{"formula": "GeSiO4", "sg": "No. 152", "xc": "r²SCAN", "vibrational free energy F_vib at T = 50 K [meV/atom]": 92, "vibrational free energy F_vib at T = 100 K [meV/atom]": 91, "vibrational free energy F_vib at T = 200 K [meV/atom]": 83, "vibrational free energy F_vib at T = 298 K [meV/atom]": 70, "vibrational free energy F_vib at T = 600 K [meV/atom]": -3, "vibrational free energy F_vib at T = 1000 K [meV/atom]": -151}
{"formula": "CuAgAl", "sg": "P21/m", "xc": "r²SCAN", "reflectivity at 450 nm [%]": 54, "reflectivity at 550 nm [%]": 49, "reflectivity at 633 nm [%]": 61, "reflectivity at 650 nm [%]": 63}
{"formula": "Na4FePtO6", "sg": "C2", "xc": "HSE", "calculated energy gap [eV]": 0.51}
{"formula": "Ba3ZnO4", "sg": "R-3c", "xc": "r²SCAN", "shear modulus G [GPa]": 33.9, "Young modulus [GPa]": 88.8, "Poisson's coefficient ν": 0.31, "density [g/cm3]": 6.03, "bulk modulus of elasticity [GPa]": 76.4, "universal anisotropic index": 0.46}
{"formula": "ScTe5", "sg": "No. 2", "xc": "DD-r²SCANH with spin-orbit coupling", "Eg^dir − Eg (DD-r2SCANH) [eV]": 0.14}
{"formula": "CaGdNi2Al4", "sg": "No. 38", "xc": "r²SCAN", "calculated energy gap [eV]": 0.00}
{"formula": "RbY3F10", "sg": "No. 225", "xc": "r²SCAN", "ion-clamped dielectric constant": 2.38, "ionic dielectric constant": 5.93, "real part of the refractive index": 1.54, "birefringence δ": 0.000, "sub-bandgap reflectance": 0.046, "electronic polarisability [Å³ per formula unit]": 14.6}
{"formula": "Mn2FeGa3", "sg": "No. 64", "xc": "r²SCAN", "slope of ln(magnetic moment) vs. ln(volume)": 0.75, "bulk modulus of elasticity [GPa]": 112}
{"formula": "MgZn2O3", "sg": "Cc", "xc": "r²SCAN", "slope of the VB edge energy vs. temperature at room temperature in a fixed cell [meV/K]": 0.27, "VBM ZPR (fixed lattice) [meV]": 199, "VB edge energy shift ΔEv at room temperature excluding lattice expansion [meV]": 245}
{"formula": "non-crystalline Ge7S39Te54", "xc": "r²SCAN+rVV10", "remark": "a learned potential made the glass; this method failed its lab check; its conductivities tend to be low", "κ at room temperature in the Allen-Feldman model [W/mK]": 0.141, "thermal diffusivity D at room temperature [mm²/s]": 0.115}
{"formula": "Ni(NO3)2·2H2O", "sg": "No. 14", "xc": "HSE", "maximum absolute site-projected moment within Ni spheres [μ_B]": 1.73}
{"formula": "LiSnRuO4", "sg": "Imma", "case": "119Sn Mössbauer spectrum", "xc": "r²SCAN", "chemical isomer shift of tin relative to SnO2 or CaSnO3 [mm/s]": 0.55, "QS(Sn) [mm/s]": 0.76, "electric field gradient Vzz at Sn [×10²¹ V/m²]": -8.30, "tin electric field gradient (EFG) asymmetry parameter": 0.80}